r2SCAN meta-GGA predicts that monoclinic Cs$_{2}$Mo$_{3}$O$_{10}$ [C2/c, No. 15] has an electron polaron level below the CBM of 1.80 eV and an electron self-trapping energy of 0.80 eV.